DFT results

Formula; System; Method; 50% quantile of the κL-weighted phonon frequency distribution [cm^-1]; 90% quantile of the κL-weighted phonon frequency distribution [cm^-1]
Ca3PCl3 perovskite; at 600 K; r²SCAN+rVV10; 94; 216